Computed values

Formula & Space group & Method & Result \\
\hline
Mg3Rh2CuIn3 & P-62m & r2SCAN & E_hull 77 meV/atom; cohesive energy (E_coh) 3.32 eV atom⁻¹; electronic density of states at the Fermi level N(EF) 0.37 per eV per atom; γ_band 7.92 mJ/(mol K²); density 7.13 g/cc \\
RhAu2Zn5 & I4/mmm & r2SCAN & E_hull 34 meV/atom; cohesive energy (E_coh) 2.73 eV atom⁻¹; electronic density of states at the Fermi level N(EF) 0.25 per eV per atom; γ_band 4.64 mJ/(mol K²); density 11.7 g/cc; ΔEf with SOC -0.281 eV atom⁻¹ \\
Ti2NbIn2 & C2/m & r2SCAN & E_hull 83 meV/atom; cohesive energy (E_coh) 4.26 eV atom⁻¹; electronic density of states at the Fermi level N(EF) 0.73 per eV per atom; γ_band 8.65 mJ/(mol K²); density 7.29 g/cc \\
Sr2Ir3AgSb4 & P-4m2 & r2SCAN & E_hull 83 meV/atom; cohesive energy (E_coh) 4.35 eV atom⁻¹; electronic density of states at the Fermi level N(EF) 0.48 per eV per atom; γ_band 11.4 mJ/(mol K²); density 9.74 g/cc; ΔEf with SOC -0.537 eV atom⁻¹ \\
ScMgIr4 & F-43m & r2SCAN & E_hull 56 meV/atom; cohesive energy (E_coh) 6.25 eV atom⁻¹; electronic density of states at the Fermi level N(EF) 0.86 per eV per atom; γ_band 12.18 mJ/(mol K²); density 14.1 g/cc; ΔEf with SOC -0.558 eV atom⁻¹ \\
Sc2Ir4AlSi3 & P-4m2 & r2SCAN & E_hull 84 meV/atom; cohesive energy (E_coh) 6.44 eV atom⁻¹; electronic density of states at the Fermi level N(EF) 0.64 per eV per atom; γ_band 15.2 mJ/(mol K²); density 10.06 g/cc; ΔEf with SOC -1.011 eV atom⁻¹ \\
La5AuSn3 & P6_3/mcm & r2SCAN & E_hull 38 meV/atom; cohesive energy (E_coh) 4.54 eV atom⁻¹; electronic density of states at the Fermi level N(EF) 0.62 per eV per atom; γ_band 13.23 mJ/(mol K²); density 7.21 g/cc; ΔEf with SOC -0.886 eV atom⁻¹ \\
CaNi6Al12 & R-3m & r2SCAN & E_hull 116 meV/atom; cohesive energy (E_coh) 4.30 eV atom⁻¹; electronic density of states at the Fermi level N(EF) 0.15 per eV per atom; γ_band 7.0 mJ/(mol K²); density 4.17 g/cc \\
MgIr2Si & P4/mmm & r2SCAN & E_hull 24 meV/atom; cohesive energy (E_coh) 5.79 eV atom⁻¹; electronic density of states at the Fermi level N(EF) 0.34 per eV per atom; γ_band 3.16 mJ/(mol K²); density 12.97 g/cc; ΔEf with SOC -0.607 eV atom⁻¹ \\
Ag4TeF10 & I4/m & r2SCAN & E_hull 107 meV/atom; cohesive energy (E_coh) 3.03 eV atom⁻¹; electronic density of states at the Fermi level N(EF) 0.34 per eV per atom; γ_band 12.2 mJ/(mol K²); density 6.05 g/cc; ΔEf with SOC -1.527 eV atom⁻¹ \\
La4AuGaN & Cmcm & r2SCAN & E_hull 67 meV/atom; cohesive energy (E_coh) 4.70 eV atom⁻¹; electronic density of states at the Fermi level N(EF) 0.91 per eV per atom; γ_band 15.05 mJ/(mol K²); density 7.12 g/cc; ΔEf with SOC -0.882 eV atom⁻¹ \\
YZr5 & Cm & r2SCAN & E_hull 64 meV/atom; cohesive energy (E_coh) 5.36 eV atom⁻¹; electronic density of states at the Fermi level N(EF) 0.67 per eV per atom; γ_band 9.42 mJ/(mol K²); density 6.12 g/cc \\
Sc3N2 & R-3m & r2SCAN & E_hull 24 meV/atom; cohesive energy (E_coh) 6.07 eV atom⁻¹; electronic density of states at the Fermi level N(EF) 0.51 per eV per atom; γ_band 6.05 mJ/(mol K²); density 3.80 g/cc \\
Pd8TeSe2 & C2/m & r2SCAN & E_hull 81 meV/atom; cohesive energy (E_coh) 3.83 eV atom⁻¹; electronic density of states at the Fermi level N(EF) 0.54 per eV per atom; γ_band 14.1 mJ/(mol K²); density 10.22 g/cc; ΔEf with SOC -0.173 eV atom⁻¹ \\
TaPdCu & P-6m2 & r2SCAN & E_hull 94 meV/atom; cohesive energy (E_coh) 5.47 eV atom⁻¹; electronic density of states at the Fermi level N(EF) 0.69 per eV per atom; γ_band 4.86 mJ/(mol K²); density 13.27 g/cc; ΔEf with SOC -0.151 eV atom⁻¹ \\
Zr2WPt & P4/mmm & r2SCAN & E_hull 149 meV/atom; cohesive energy (E_coh) 6.77 eV atom⁻¹; electronic density of states at the Fermi level N(EF) 0.61 per eV per atom; γ_band 5.72 mJ/(mol K²); density 12.56 g/cc; ΔEf with SOC -0.490 eV atom⁻¹ \\